Calculated properties

| compound | symmetry | functional | result |
|---|---|---|---|
| PbGa₂Te₄ | I422 | r²SCAN | crystallographic density D_x 6.25 g/cc; decomposition energy (negative if stable) 31 meV per atom |
| NaY(CO3)2 | P2 | r²SCAN | average volume per atom 16.1 Å³/atom |